First-principles data

HfZrVS$_{6}$ (P312, #149); vdW-DF-C09; mean density of states in a window of roughly ±0.2 eV centred on E$_{F}$ 0.487 states/eV per atom; spin polarization around the Fermi energy 93.63 %; largest atomic spin magnetic moment 1.058 μB
LuPtGe3 (I4mm); PBEsol; mean density of states in a window of roughly ±0.2 eV centred on E$_{F}$ 0.310 states/eV per atom; isotropically averaged Drude plasma energy 4.949 eV; bare in-plane plasma frequency ω$_{p}$,ab 5.625 eV; unscreened plasma frequency along c 3.193 eV; bulk resistivity × MFP, directional mean 15.93 10⁻¹⁶ Ω m²; ρλ perpendicular to the c-axis 12.89 10⁻¹⁶ Ω m²